* magnesite (MgCO3) in R-3c, O vacancy: r²SCAN with HSE06 band edges unpaired electrons (charge +2) 0.00, unpaired electrons (charge +1) 1, unpaired electrons (charge 0) 0.00, unpaired electrons (charge -1) 1
* YOF in Pnma, Zr on Y's site: r²SCAN with HSE06 band edges (remark: further charges may be stable) unpaired electrons (charge +1) 0.00, unpaired electrons (charge 0) 1
* Cu8 Se6 Si1 in #31, silicon monovacancy: r²SCAN with HSE06 band edges (remark: By its imaginary polar vibration the perfect crystal would distort at 0 K, and these numbers are for the undistorted form) unpaired electrons (charge +2) 0.00, unpaired electrons (charge -2) 0.00, unpaired electrons (charge -3) 1
* aluminum arsenate in #152, hydrogen in an interstitial position: r²SCAN with HSE06 band edges unpaired electrons (charge +1) 0.00, unpaired electrons (charge 0) 1, unpaired electrons (charge -1) 0.00
* ZnV2O6 in Pbcn, Li on Zn's site: r²SCAN with HSE06 band edges unpaired electrons (charge 0) 1, unpaired electrons (charge -1) 0.00
* K4GeSe4 in P-43n, interstitial K: r²SCAN+rVV10 with HSE06 band edges unpaired electrons (charge +1) 0.00, unpaired electrons (charge 0) 1
* tin(IV) fluoride in #139, antimony-for-tin substitution: r²SCAN+rVV10 with HSE06 band edges unpaired electrons (charge +1) 0.00, unpaired electrons (charge 0) 1, unpaired electrons (charge -1) 0.00
* Al2 O5 Sr2 in #46, nitrogen-for-oxygen substitution, site 8c at 0.14 0.05 0.49: r²SCAN with HSE06 band edges unpaired electrons (charge +1) 2, unpaired electrons (charge 0) 1, unpaired electrons (charge -1) 0.00
* Bi1 H1 O6 Se2 in #9, sulfur-for-oxygen substitution, site 4a at 0.24 0.23 0.13: r²SCAN+rVV10 with HSE06 band edges (remark: further charges may be stable) unpaired electrons (charge +2) 0.00, unpaired electrons (charge +1) 1, unpaired electrons (charge 0) 0.00
* Dy1 Li3 Sb2 in #164, chromium-for-lithium substitution, site 2d at 1/3 2/3 0.15: r²SCAN with HSE06 band edges unpaired electrons (charge 0) 5
* calcium zinc oxysulfide in #186, zinc monovacancy: r²SCAN with HSE06 band edges unpaired electrons (charge +4) 0.00, unpaired electrons (charge +3) 1, unpaired electrons (charge +2) 0.00, unpaired electrons (charge 0) 0.00, unpaired electrons (charge -1) 1, unpaired electrons (charge -2) 0.00
* Ba2ZrTiO6 in Fm-3m, Zr vacancy: r²SCAN with HSE06 band edges unpaired electrons (charge +2) 0.00, unpaired electrons (charge +1) 1, unpaired electrons (charge 0) 0.00, unpaired electrons (charge -4) 0.00
* Nb2 S9 in #2, nitrogen-for-sulfur substitution, site 2i at 0.01 0.58 0.79: r²SCAN+rVV10 with HSE06 band edges unpaired electrons (charge 0) 1, unpaired electrons (charge -1) 0.00
* barium aluminum niobate in #225, nitrogen-for-oxygen substitution: r²SCAN with HSE06 band edges unpaired electrons (charge +1) 2, unpaired electrons (charge 0) 1, unpaired electrons (charge -1) 0.00
* Bi2 Br1 O4 Tb1 in #123, nitrogen-for-oxygen substitution: r²SCAN with HSE06 band edges unpaired electrons (charge +3) 2, unpaired electrons (charge +2) 1, unpaired electrons (charge +1) 0.00, unpaired electrons (charge 0) 1, unpaired electrons (charge -1) 0.00
* leiteite (zinc metaarsenite), interstitial arsenic: r²SCAN+rVV10 with HSE06 band edges unpaired electrons (charge +3) 0.00, unpaired electrons (charge +1) 0.00, unpaired electrons (charge 0) 1, unpaired electrons (charge -1) 0.00
* Mo2Se3S in P3m1, F on Se's site, site 1a at 0 0 0.62: r²SCAN+rVV10 with HSE06 band edges unpaired electrons (charge +1) 0.00, unpaired electrons (charge 0) 1
* Ag2 Ga1 In1 S4 in #82, chromium-for-gallium substitution: r²SCAN with HSE06 band edges (remark: further charges may be stable) unpaired electrons (charge +1) 2, unpaired electrons (charge 0) 3, unpaired electrons (charge -1) 4
* B6 Ba6 O18 Sr1 Zr1 in #148, lanthanum-for-strontium substitution: r²SCAN with HSE06 band edges (remark: further charges may be stable) unpaired electrons (charge +1) 0.00, unpaired electrons (charge 0) 1
* Ta2PdS6 in C2/m, Pd on Ta's site: r²SCAN+rVV10 with HSE06 band edges unpaired electrons (charge 0) 1, unpaired electrons (charge -1) 0.00
* 3R-MoSe2 in R3m, Se vacancy, site 3a at 0 0 0.42: r²SCAN+rVV10 with HSE06 band edges unpaired electrons (charge 0) 0.00, unpaired electrons (charge -1) 1, unpaired electrons (charge -2) 2
* monoclinic strontium metaniobate, nitrogen-for-oxygen substitution, site 4e at 0.45 0.64 0.71: r²SCAN with HSE06 band edges unpaired electrons (charge +3) 0.00, unpaired electrons (charge +2) 1, unpaired electrons (charge +1) 0.00, unpaired electrons (charge -1) 0.00
* calcium selenate in #88, chlorine-for-oxygen substitution: r²SCAN with HSE06 band edges unpaired electrons (charge +1) 0.00, unpaired electrons (charge 0) 1, unpaired electrons (charge -1) 0.00
* 4H-zinc sulfide, zinc monovacancy, site 2b at 1/3 2/3 0.25: r²SCAN with HSE06 band edges (remark: further charges may be stable) unpaired electrons (charge +2) 0.00, unpaired electrons (charge -1) 1, unpaired electrons (charge -2) 0.00